crystal  symmetry  functional  remark  total magnetization [μB per formula unit]
Cu₂CoGe  Pmmn  DFT-r2SCAN  -  0.00
Li2LuNi  Cmcm  DFT-r2SCAN  -  0.00
ZrVS₃Se  Pm  r²SCAN+rVV10  another spin order may be lower  1.03
Mg₂Ni₄Cu₂B  I4/mmm  DFT-r2SCAN  -  0.00
SrB₄O₇  Pmn2₁  DFT-r2SCAN  -  0.00
V₂Ir₂O₇  Fd3̄m  PBE+U  another spin order may be lower  3.58
Na₃Cr₃SnSe₈  R3̄m  DFT-r2SCAN  -  9.0
Cs₂CuCl₄  Pnma  HSE06+D3  -  0.50